Simulation summary

At the DFT-PBEsol level, Co<sub>6</sub>TiZr<sub>2</sub>Sc<sub>3</sub> [Cmmm] shows an energy of mixing from ScTiCo2 and ScZrCo2 in the P4/mmm structure of 9.268 meV/atom, a Poisson's ratio (Hill average) of 0.310, a longitudinal speed of sound in a polycrystal of 5.647 km/s, a transverse speed of sound in a polycrystal of 2.964 km/s and an elastic Debye temperature of 402.8 K.